Calculated properties

tetragonal Cu$_{3}$SiO$_{4}$ (space group I-42m, No. 121)
functional: Meep, on r2SCAN+U with the gap of HSE06
wire-grid extinction ratio at 248 nm: 2.6 dB
wire-grid transmittance at 248 nm: 87 %

tetragonal Sn$_{2}$TiHfSc$_{2}$ (space group P-4m2, No. 115), gap: HSE06, wavelength: 248, period: 100, width: 30, height: 150
functional: Meep, on r2SCAN
wire-grid extinction ratio at 248 nm: 32.9 dB
wire-grid transmittance at 248 nm: 44 %